At the r2SCAN meta-GGA level, BPd (space group #11) shows a unit cell volume of 531.8 Å³ and a number of formula units Z of 24.
At the r2SCAN meta-GGA level, Mg4Pt2Rh (space group #166) shows a unit cell volume (hexagonal axes) of 360.6 Å³, a number of atoms in the cell of 21 and a volume per atom of 17.17 Å³.
According to MACE-MPA-0 (machine-learned potential), Hf2P2Pd (space group #194) has a unit cell volume (Z = 2) of 168.7 Å³ and a volume per atom of 16.87 Å³.
According to r²SCAN, at 300 K with vibrations, PRe2 (space group #62) has a unit-cell volume (Z = 4) of 164.6 Å³.